Computed values

| crystal | space group | functional | result |
|---|---|---|---|
| HfNb | No. 8 | PET-MAD-S 1.6 (machine-learned potential) | unit cell volume (12 atoms) 242.4 Å³ |
| F6IrY | No. 148 | mBEEF | cell volume V (hexagonal axes, 24 atoms) 370.2 Å³ |
| LuO2ScYb6 | No. 225 | HSEsol | unit cell volume 983.0 Å³; number of formula units Z 4 |
| Sr2SiCO6 | R32 | SevenNet-l3i5+D3(BJ) (machine-learned potential) | cell volume (hexagonal axes, 30 atoms) 461.5 Å³; volume per atom 15.38 Å³ |
| Cd2Hg3MgS6 | No. 8 | PET-OMAD-S (machine-learned potential) | unit-cell volume (Z = 2) 590.7 Å³ |
| AsCrF6 | R-3 | r2SCAN50 | cell volume (hexagonal axes, 24 atoms) 323.2 Å³; volume per atom 13.47 Å³ |
| LiNb3O6 | No. 193 | r2SCAN meta-GGA | unit cell volume (Z = 2) 238.2 Å³ |
| AsCuO2 | No. 5 | r2SCAN meta-GGA | volume of the conventional unit cell (Z = 4) 234.9 Å³; volume per atom 14.68 Å³ |
| BrOV | No. 166 | r2SCAN+U | unit cell volume (hexagonal axes) 300.4 Å³; number of atoms in the cell 18 |
| LaP3Si | No. 1 | r2SCAN meta-GGA | unit cell volume (Z = 4) 436.2 Å³ |
| Ge2O6TiZr | No. 225 | PET-MAD-S 1.6 (machine-learned potential) | volume of the unit cell 506.6 Å³; number of formula units Z 4 |
| In2O3 | No. 60 | r2SCAN meta-GGA | volume of the unit cell (20 atoms) 248.3 Å³ |
| KO3V | No. 57 | PBE0 | volume of the conventional unit cell 325.2 Å³; number of atoms in the cell 20 |
| Cl6K2Pu | No. 12 | DFT (PBEsol) | unit cell volume 540.2 Å³; number of atoms in the cell 18 |
| In2Ga3N5 | C2 | PET-MAD-S 1.6+D3(BJ) (machine-learned potential) | volume of the unit cell 255.9 Å³; number of atoms in the cell 20 |
| Ag2Ca3Mg7 | No. 166 | r2SCAN meta-GGA | unit-cell volume (hexagonal axes, Z = 3) 923.8 Å³; volume per atom 25.66 Å³ |
| C2HfSi | No. 156 | DFT (PBE) | unit-cell volume 106.1 Å³; number of formula units Z 2 |
| K2Sn2O3 | I213 | HSE06 hybrid DFT | volume of the unit cell 596.4 Å³; number of formula units Z 4 |
| Mo3Ni | No. 221 | DFT (PBE) | unit cell volume 57.97 Å³; number of atoms in the cell 4 |
| CuI-V | - | r2SCAN+rVV10 | unit cell volume 104.4 Å³; number of atoms in the cell 4; volume per atom 26.11 Å³ |
| La6MoO12 | No. 148 | PET-OMat-S (machine-learned potential) | cell volume V (hexagonal axes) 922.2 Å³; number of atoms in the cell 57 |
| BiCsGeS4 | No. 14 | BEEF-vdW | unit cell volume (28 atoms) 883.1 Å³ |
| HfZr3C4 | Pm-3m | PET-OMat-S (machine-learned potential) | volume of the unit cell (8 atoms) 103.4 Å³ |
| Ag4AsIn4Te16Zn7 | No. 82 | HSEsol | unit cell volume (64 atoms) 1971 Å³ |